Calculated properties

With HSE06 with spin–orbit coupling, we obtain for n-type conduction in CaLa2Ta2N6 (space group I4/mmm) a Seebeck coefficient at 600 K (doping 1e+18 per cm³) of -513 μV/K, a Seebeck coefficient at 600 K (doping 1e+19 per cm³) of -319 μV/K, a Seebeck coefficient at 600 K (doping 1e+20 per cm³) of -156 μV/K and a Seebeck coefficient at 600 K (doping 1e+21 per cm³) of -56 μV/K. Calculations on hole carriers in CaCdGe (space group P-62m) with HSE06 with spin–orbit coupling yield a Seebeck coefficient at 600 K (doping 1e+18 per cm³) of -48 μV/K, a Seebeck coefficient at 600 K (doping 1e+19 per cm³) of -42 μV/K, a Seebeck coefficient at 600 K (doping 1e+20 per cm³) of 11 μV/K and a Seebeck coefficient at 600 K (doping 1e+21 per cm³) of 38 μV/K. With HSE06 with spin–orbit coupling, we obtain for hole carriers in BaSrBi2O6 (space group P21) a Seebeck coefficient at 600 K (doping 1e+18 per cm³) of 700 μV/K, a Seebeck coefficient at 600 K (doping 1e+19 per cm³) of 502 μV/K, a Seebeck coefficient at 600 K (doping 1e+20 per cm³) of 304 μV/K and a Seebeck coefficient at 600 K (doping 1e+21 per cm³) of 119 μV/K. Calculations on n-type conduction in PbSe3 (space group P21/m) with HSE06 with spin–orbit coupling yield a Seebeck coefficient at 600 K (doping 1e+18 per cm³) of -57 μV/K, a Seebeck coefficient at 600 K (doping 1e+19 per cm³) of -299 μV/K, a Seebeck coefficient at 600 K (doping 1e+20 per cm³) of -156 μV/K and a Seebeck coefficient at 600 K (doping 1e+21 per cm³) of -76 μV/K. With HSE06 with spin–orbit coupling, we obtain for hole carriers in MgSb2Se4 (space group C2/m) a Seebeck coefficient at 600 K (doping 1e+18 per cm³) of 565 μV/K, a Seebeck coefficient at 600 K (doping 1e+19 per cm³) of 367 μV/K, a Seebeck coefficient at 600 K (doping 1e+20 per cm³) of 182 μV/K and a Seebeck coefficient at 600 K (doping 1e+21 per cm³) of 79 μV/K. With HSE06 with spin–orbit coupling, we obtain for n-type conduction in BaC2S2O6F6 (space group C2/c) a Seebeck coefficient at 600 K (doping 1e+18 per cm³) of -726 μV/K, a Seebeck coefficient at 600 K (doping 1e+19 per cm³) of -528 μV/K, a Seebeck coefficient at 600 K (doping 1e+20 per cm³) of -330 μV/K and a Seebeck coefficient at 600 K (doping 1e+21 per cm³) of -137 μV/K. Calculations on n-type conduction in GaSiO3 (space group P-31m) with HSE06 with spin–orbit coupling yield a Seebeck coefficient at 600 K (doping 1e+18 per cm³) of -478 μV/K, a Seebeck coefficient at 600 K (doping 1e+19 per cm³) of -284 μV/K, a Seebeck coefficient at 600 K (doping 1e+20 per cm³) of -130 μV/K and a Seebeck coefficient at 600 K (doping 1e+21 per cm³) of -96 μV/K. With r2SCAN with spin–orbit coupling, we obtain for n-type conduction in Ge3As2P (space group C2/m) (remark: The undoped crystal's own electrons and holes change the coefficient by 10 μV/K or more up to 10¹⁸ per cm³ at 600 K and up to 10¹⁹ at 900 K, and the second set's often at heavier doping and lower temperature too. Those values hang on the gap, and on giving electrons and holes the same relaxation time. r2SCAN usually makes a gap too narrow. HSE06 gives these bands a gap of 0.98 eV) a Seebeck coefficient at 600 K (doping 1e+18 per cm³) of -607 μV/K, a Seebeck coefficient at 600 K (doping 1e+19 per cm³) of -426 μV/K, a Seebeck coefficient at 600 K (doping 1e+20 per cm³) of -240 μV/K and a Seebeck coefficient at 600 K (doping 1e+21 per cm³) of -99 μV/K. With r2SCAN with spin–orbit coupling, we obtain for n-type conduction in CdZn4Te4S (space group Imm2) a Seebeck coefficient at 600 K (doping 1e+18 per cm³) of -322 μV/K, a Seebeck coefficient at 600 K (doping 1e+19 per cm³) of -146 μV/K and a Seebeck coefficient at 600 K (doping 1e+20 per cm³) of -58 μV/K. With r2SCAN with spin–orbit coupling, we obtain for n-type conduction in Sr7H12Cl2 (space group P-6) a Seebeck coefficient at 600 K (doping 1e+18 per cm³) of -787 μV/K, a Seebeck coefficient at 600 K (doping 1e+19 per cm³) of -588 μV/K, a Seebeck coefficient at 600 K (doping 1e+20 per cm³) of -390 μV/K and a Seebeck coefficient at 600 K (doping 1e+21 per cm³) of -193 μV/K. With HSE06 with spin–orbit coupling, we obtain for hole carriers in Mg3Ga2Se6 (space group R3) a Seebeck coefficient at 600 K (doping 1e+18 per cm³) of 679 μV/K, a Seebeck coefficient at 600 K (doping 1e+19 per cm³) of 481 μV/K, a Seebeck coefficient at 600 K (doping 1e+20 per cm³) of 284 μV/K and a Seebeck coefficient at 600 K (doping 1e+21 per cm³) of 100 μV/K. With HSE06 hybrid DFT, we obtain for n-type conduction in Sc2(SeO3)2(SeO4) (space group P21/c) a Seebeck coefficient at 600 K (doping 1e+18 per cm³) of -754 μV/K, a Seebeck coefficient at 600 K (doping 1e+19 per cm³) of -556 μV/K, a Seebeck coefficient at 600 K (doping 1e+20 per cm³) of -357 μV/K and a Seebeck coefficient at 600 K (doping 1e+21 per cm³) of -157 μV/K. Calculations on hole carriers in Sr3CaPtO6 (space group R-3c) with HSE06 with spin–orbit coupling (remark: The holes are so heavy that they may hop rather than move in bands, which the calculation assumes) yield a Seebeck coefficient at 600 K (doping 1e+18 per cm³) of 779 μV/K, a Seebeck coefficient at 600 K (doping 1e+19 per cm³) of 581 μV/K, a Seebeck coefficient at 600 K (doping 1e+20 per cm³) of 382 μV/K and a Seebeck coefficient at 600 K (doping 1e+21 per cm³) of 180 μV/K. Calculations on n-type conduction in MgZn2Se3 (space group Cc) with r2SCAN with spin–orbit coupling yield a Seebeck coefficient at 600 K (doping 1e+18 per cm³) of -352 μV/K, a Seebeck coefficient at 600 K (doping 1e+19 per cm³) of -168 μV/K and a Seebeck coefficient at 600 K (doping 1e+20 per cm³) of -52 μV/K. With HSE06 with spin–orbit coupling, we obtain for n-type conduction in SrZnAs2O7 (space group P21/c) a Seebeck coefficient at 600 K (doping 1e+18 per cm³) of -476 μV/K, a Seebeck coefficient at 600 K (doping 1e+19 per cm³) of -281 μV/K and a Seebeck coefficient at 600 K (doping 1e+20 per cm³) of -113 μV/K. Calculations on hole carriers in topaz-type Al2GeO4F2 with HSE06 with spin–orbit coupling yield a Seebeck coefficient at 600 K (doping 1e+18 per cm³) of 709 μV/K, a Seebeck coefficient at 600 K (doping 1e+19 per cm³) of 510 μV/K, a Seebeck coefficient at 600 K (doping 1e+20 per cm³) of 314 μV/K and a Seebeck coefficient at 600 K (doping 1e+21 per cm³) of 135 μV/K.